Calculated properties

TaMoN in P4/nmm
functional: PBEsol+DMFT at 600 K, paramagnetic
mass enhancement by DMFT: 1.05
electronic heat capacity coefficient γ by DMFT, per formula unit: 1.8 mJ/(mol K²)
instantaneous local moment by DMFT: 1.707 μB
lasting local moment by DMFT: 0.02 μB
paramagnet's gap by DMFT: 0.0 eV